First-principles data

At the DFT (PBE) level, RhCo (space group P4/mmm) shows a total magnetic moment per formula unit of 2.26 μB.

At the hybrid DFT (HSE06) level, hexagonal FePtSi (space group No. 194) (remark: another spin order may be lower) shows a total spin moment per formula unit of 3.32 μB.

At the r2SCAN+rVV10 level, monoclinic CsSrMnS4 (space group No. 11) shows a total spin moment of 2.00 μB per formula unit.

At the DFT (r2SCAN) level, tetragonal SmGaN (space group No. 129) (remark: 4f moments left out) shows a magnetic moment of 0.00 μB per formula unit.